DFT results

crystal	symmetry	system	method	remark	result
BaRh3Cd2	P6/mmm	-	PET-OMAD-S (machine-learned potential)	-	frequency of the lowest Γ-point optical mode (negative values denote imaginary frequencies) -56.51 cm^-1
orthorhombic HNb2	C222	-	HSE06 hybrid DFT	-	V/N 12.9 Å3/atom
trigonal Al2La3O9Y	P3m1	-	DFT (PBEsol)	-	reciprocal of the direction-averaged inverse hole effective mass 4.221 m_0
melt-quenched amorphous Ge0.61Pb0.39O1.61	-	-	r²SCAN with HSE06's shift	a learned potential made the glass	theoretical band gap energy by the Tauc method 3.901 eV; refractive index at 633 nm 1.936
zinc-blende SZn	-	migration of the chlorine interstitial, q=-1	HSE06 hybrid DFT	r2SCAN's value in the smaller cell, where this and the later corrections are taken, differs from the larger cell's by 0.23 eV; this method missed its lab check	E_m (3D) 0.41 eV
triclinic BaGe3O9Sr2	P-1	-	r2SCAN meta-GGA	-	average Bader volume of Ba 25.5 Å³; average Bader volume of Sr 16.9 Å³; average Bader volume of Ge 8.1 Å³; average Bader volume of O 16.5 Å³
triclinic As2F12Pd	P-1	-	r²SCAN+rVV10 shifted to the HSE06 gap	-	refractive index at 28° from [001] at a wavelength of 589 nm 1.50; refractive index n at 30° from [100] (λ = 589 nm) 1.57; principal refractive index at 589 nm (56° from b) 1.60
Mn2(HPO3)F2	Pnma	-	HSE06 hybrid DFT	-	theoretical E_g^dir 5.92 eV
Ta2FeB2	Immm	-	r2SCAN meta-GGA	-	V/N 11.2 Å3/atom
tetragonal AlSe2Tl	I4/mcm	-	HSE06 + SOC	-	undoped electrical conductivity over relaxation time along the a axis at 600 K 0.0021 ×10¹⁸ per Ω m s; undoped electrical conductivity over relaxation time along the a axis at 900 K 0.046 ×10¹⁸ per Ω m s; ratio of c-axis electrical conductivity to relaxation time at 600 K without doping 0.0027 ×10¹⁸ per Ω m s; ratio of c-axis electrical conductivity to relaxation time at 900 K without doping 0.065 ×10¹⁸ per Ω m s
tetragonal CaMnSb2	P4/nmm	-	r²SCAN+rVV10	In frozen waves, with the same functional and other k-points, the mode nearest to the one at 125i cm⁻¹ lies at 73i, so that frequency is doubtful	percent change in lattice parameter a per 1% change in volume 0.24; axial strain ε_c (%) at a volume strain of 1% 0.53
cubic Rb2Se(111)/orthorhombic BaPdS2(110) interface	-	-	r²SCAN+rVV10	-	interface separation energy 0.37 J/m2; minimum distance across the interface d_min 3.11 Å; interfacial dipole -0.91 eV
cubic AsCa4Na4P3	P-43m	-	optB86b-vdW	-	formation energy per atom -0.88 eV/atom
trigonal NiO6SeSr	P312	on the lattice of SrNiTeO6	DD-RSH-CAM	-	theoretical minimum direct band gap 3.813 eV
monoclinic C2HgLa2	C2/c	-	r2SCAN meta-GGA	-	maximum ρλ over the transport axes 40.2 ×10⁻¹⁶ Ω m²
monoclinic Mg8Rh2Zn	C2/m	-	r2SCAN meta-GGA	-	interband part of Im ε(ω) at a photon energy of 0.5 eV 79; interband part of Im ε(ω) at a photon energy of 0.75 eV 68; interband part of Im ε(ω) at a photon energy of 1 eV 37; interband part of Im ε(ω) at a photon energy of 1.25 eV 33; interband part of Im ε(ω) at a photon energy of 1.5 eV 27; interband part of Im ε(ω) at a photon energy of 2 eV 23
trigonal HfO8PbSi2	P3	-	DFT (PBEsol)	-	effective mass of electrons 1.23 m_0
monoclinic MoNiPd4	P2/m	-	r2SCAN meta-GGA	-	reflectivity for light of wavelength 450 nm 67 %; reflectivity for light of wavelength 550 nm 70 %; reflectivity for light of wavelength 633 nm 69 %; reflectivity for light of wavelength 650 nm 70 %
Y6CrGe2S14	P1	(010) surface, ending in S over S and Y, from the bulk band edges	r2SCAN meta-GGA	-	surface ionisation energy 4.38 eV
tetragonal AgCuN4P2	I-4	-	HSE06+D3	-	formation energy per atom -0.23 eV/atom
hexagonal Mo3Se6Te2W	P-6m2	at 300 K	r²SCAN+rVV10	-	median phonon group velocity (heat-carrying modes, κ_max direction) 2.3 km s⁻¹; median relaxation time τ of the heat carriers in the direction of maximum thermal conductivity 39 ps
rhombohedral Al4Co5Fe	R-3m	-	r2SCAN meta-GGA	-	G 94 GPa; Young's modulus of elasticity 241 GPa
cubic As6Mg4Rh7	Im-3m	neutral arsenic vacancy defect, 34-atom cell, from the pure elements	DFT (PBEsol)	-	energy of formation 2.23 eV
rhombohedral Ag2CdCl6Pb	R3	-	SCAN	doubtful: it includes the strain energy of another functional's geometry	formation energy per atom -1.03 eV/atom
half-Heusler PtSbSc	-	-	r2SCAN meta-GGA	-	highest linear electro-optical (Pockels) coefficient 6.72 pm/V; (n³r)_max 430 pm/V; highest n³r normalized by the relative permittivity in the field direction 23.0 pm/V; optical index n 3.998
Ti6RuTeSe	P-62m	-	r2SCAN meta-GGA	-	theoretical density 6.480 g cm⁻³; mean nearest-neighbor separation 2.613 Å; a 7.179 Å; length of lattice vector c 6.831 Å
B5P2AsSb2	P1	P1 order with 56% unlike pairs	AM05	-	reciprocal of the direction-averaged inverse hole effective mass 0.272 m_0
tetragonal Al2CoNb	P4/mmm	-	r2SCAN meta-GGA	-	reflectivity for light of wavelength 450 nm 48 %; reflectivity for light of wavelength 550 nm 49 %; reflectivity for light of wavelength 633 nm 49 %; reflectivity for light of wavelength 650 nm 49 %
monoclinic Gd3NaO14Sb2Ti2	C2/m	-	r2SCAN meta-GGA	-	magnetization 0.30 T
MgCoCrS4	Imma	-	r2SCAN meta-GGA	-	net magnetic moment μ 0.00 Bohr magnetons per atom
orthorhombic GeScSe3 (010) surface	Cmc21	top layer Se, then Se and Ge	r²SCAN+rVV10	-	Δz of surface Se (positive away from the slab center) 0.00 Å
enargite-type Cu3S4Sb (110) surface	-	top layer CuS, then S	r2SCAN meta-GGA	-	Δz of surface Cu (positive away from the slab center) -0.57 Å; Δz of surface S (positive away from the slab center) 0.03 Å